Computed values

PBEsol predicts that PdS2 [Pnnm, no. 58] (+3.6% biaxial strain in the (100) plane) has a D(E) averaged from about 0.2 eV below to about 0.2 eV above EF of 0.574 states/eV per atom, a strain energy of 17.55 meV/atom and an average in-plane stress (tensile positive) of 4.417 GPa.
r²SCAN+rVV10 predicts that SnRuLa [P4/nmm, no. 129] has a D(E) averaged from about 0.2 eV below to about 0.2 eV above EF of 0.937 states/eV per atom.
PBEsol predicts that Zn2AuZr3 [P4/mmm, no. 123] has a D(E) averaged from about 0.2 eV below to about 0.2 eV above EF of 0.725 states/eV per atom, a direction-averaged Drude plasma frequency of 3.384 eV, an intraband plasma frequency ωp (E ∥ ab) of 3.501 eV, a bare c-axis plasma frequency ωp,c of 3.138 eV, a directionally averaged resistivity–mean free path product of 16.09 10⁻¹⁶ Ω m² and a ρλ figure of merit for basal-plane transport of 14.75 10⁻¹⁶ Ω m².
HSE06 gives NbSnPtS6 [P3m1] (at 1 GPa) a D(E) averaged from about 0.2 eV below to about 0.2 eV above EF of 0.183 states/eV per atom.
r²SCAN+rVV10+SOC gives Ga3Al2N3As2 [R3m] a D(E) averaged from about 0.2 eV below to about 0.2 eV above EF of 0.102 states/eV per atom.
PBEsol gives ZrMg3 [Cmmm, no. 65] a D(E) averaged from about 0.2 eV below to about 0.2 eV above EF of 0.756 states/eV per atom, an average Fermi velocity of 3.966 10⁵ m/s, a direction-averaged Drude plasma frequency of 4.524 eV and a directionally averaged resistivity–mean free path product of 12.12 10⁻¹⁶ Ω m².
HSE06 predicts that ZnPdHf4 [Cmmm, no. 65] has a D(E) averaged from about 0.2 eV below to about 0.2 eV above EF of 0.316 states/eV per atom.
LDA predicts that the (10-10) surface of NiZrGe [P63mc, no. 186] (10.6 Å film) has a D(E) averaged from about 0.2 eV below to about 0.2 eV above EF of 0.695 states/eV per atom.
SG4 gives CuCo3NbTa [R3m, no. 160] a D(E) averaged from about 0.2 eV below to about 0.2 eV above EF of 1.192 states/eV per atom.
r²SCAN gives Pd2BaAs2 [C2/m, no. 12] (at 3 GPa) (remark: doubtful) a D(E) averaged from about 0.2 eV below to about 0.2 eV above EF of 0.414 states/eV per atom.
WC gives SnSiAs2 [I-42d] a D(E) averaged from about 0.2 eV below to about 0.2 eV above EF of 0.121 states/eV per atom.
PBEsol predicts that MnZnP [P4/nmm, no. 129] (remark: doubtful: it relaxed to a cell whose proportions differ from the given one's by over 8%) has a D(E) averaged from about 0.2 eV below to about 0.2 eV above EF of 0.589 states/eV per atom, a spin polarization ratio near the Fermi energy of -1.98 %, a VRH shear modulus G of 73.14 GPa, a Hill Young's modulus EH of 190.2 GPa, a stiffness matrix element C11 of 260.7 GPa and a stiffness matrix element C12 of 87.01 GPa.
LDA gives Ti3VC2Ga2 [P3m1, no. 156] a D(E) averaged from about 0.2 eV below to about 0.2 eV above EF of 0.433 states/eV per atom.
rev-vdW-DF2 predicts that CuNiSb2 [P-3m1, no. 164] (+2% biaxial strain in the (11-20) plane, other dimensions held) has a D(E) averaged from about 0.2 eV below to about 0.2 eV above EF of 0.422 states/eV per atom, an average Fermi velocity of 6.760 10⁵ m/s, a strain energy of 10.06 meV/atom and an average in-plane stress (tensile positive) of 3.667 GPa.
PBEsol gives GaNiV [I4mm, no. 107] a D(E) averaged from about 0.2 eV below to about 0.2 eV above EF of 0.690 states/eV per atom, an average Fermi velocity of 2.812 10⁵ m/s, a VRH shear modulus G of 80.80 GPa, a Hill Young's modulus EH of 212.0 GPa, a stiffness matrix element C11 of 267.8 GPa and a stiffness matrix element C12 of 128.0 GPa.
PBEsol gives the (11-20) surface of GaCuNb4C2 [P-6m2, no. 187] (6.2 Å film) a D(E) averaged from about 0.2 eV below to about 0.2 eV above EF of 0.618 states/eV per atom.
PBEsol predicts that In4Sc5Ge [P4/mmm, no. 123] (-3% biaxial strain in the (110) plane) has a D(E) averaged from about 0.2 eV below to about 0.2 eV above EF of 1.062 states/eV per atom, a strain energy of 17.36 meV/atom and an average in-plane stress (tensile positive) of -4.830 GPa.
r²SCAN gives TaHf2C2N [Imm2, no. 44] a D(E) averaged from about 0.2 eV below to about 0.2 eV above EF of 0.257 states/eV per atom.
PBEsol predicts that Pb2In2KCs [P4mm, no. 99] (remark: doubtful) has a D(E) averaged from about 0.2 eV below to about 0.2 eV above EF of 0.167 states/eV per atom.
SOGGA predicts that Ba2Zn4Bi3P [C222] (-1.5% biaxial strain in the (001) plane) (remark: doubtful) has a D(E) averaged from about 0.2 eV below to about 0.2 eV above EF of 0.243 states/eV per atom and a strain energy of 4.461 meV/atom.
r²SCAN gives the (1 1 0) surface of Co5Fe4 [I4/mmm, no. 139] (11.9 Å film) a D(E) averaged from about 0.2 eV below to about 0.2 eV above EF of 0.600 states/eV per atom, a spin polarization ratio near the Fermi energy of -56.50 % and a largest atomic spin magnetic moment of 3.125 Bohr magnetons.
HSE06 gives the (10-10) surface of Al4AgLaGe2 [R-3m, no. 166] (3.7 Å film) a D(E) averaged from about 0.2 eV below to about 0.2 eV above EF of 0.458 states/eV per atom.
LDA gives Cd4S3Se [I4/mmm] a D(E) averaged from about 0.2 eV below to about 0.2 eV above EF of 0.229 states/eV per atom.
rVV10 predicts that NiPTe [P3m1] has a D(E) averaged from about 0.2 eV below to about 0.2 eV above EF of 0.459 states/eV per atom and an average Fermi velocity of 6.603 10⁵ m/s.
r²SCAN predicts that the (1 1 0) surface of Co2NbSc [P4/mmm, no. 123] (6.4 Å film) has a D(E) averaged from about 0.2 eV below to about 0.2 eV above EF of 0.597 states/eV per atom, a spin polarization ratio near the Fermi energy of -8.84 % and a largest atomic spin magnetic moment of 1.197 Bohr magnetons.
HSE06 gives the (0 0 1) surface of MnCrV3 [Cmcm, no. 63] (8.1 Å film) a D(E) averaged from about 0.2 eV below to about 0.2 eV above EF of 0.492 states/eV per atom.
rSCAN predicts that Sc3Ru2Tl [P4/mmm] (on the lattice of Sc3Ru2Al) has a D(E) averaged from about 0.2 eV below to about 0.2 eV above EF of 0.393 states/eV per atom.
r²SCAN predicts that BaAs2N [C2/m, no. 12] has a D(E) averaged from about 0.2 eV below to about 0.2 eV above EF of 0.040 states/eV per atom.
HSE06 predicts that AlIn3Sb2As2 [R3m, no. 160] (+2.4% biaxial strain in the (0001) plane) has a D(E) averaged from about 0.2 eV below to about 0.2 eV above EF of 0.025 states/eV per atom, a strain energy of 11.23 meV/atom and an average in-plane stress (tensile positive) of 2.398 GPa.
r²SCAN+D3(BJ) predicts that MoS2 [P63mc] has a D(E) averaged from about 0.2 eV below to about 0.2 eV above EF of 0.389 states/eV per atom.
AM05 predicts that CdHf5 [P4/mmm, no. 123] (+1% uniaxial strain along [100]) has a D(E) averaged from about 0.2 eV below to about 0.2 eV above EF of 1.161 states/eV per atom, a strain energy of 0.708 meV/atom and a stress along the uniaxial loading direction (positive for tension) of 1.069 GPa.
PBEsol gives Al3Mo2Cu [P4/mmm] (+1% biaxial strain in the (001) plane) a D(E) averaged from about 0.2 eV below to about 0.2 eV above EF of 0.554 states/eV per atom, a strain energy of 2.247 meV/atom and an average in-plane stress (tensile positive) of 2.362 GPa.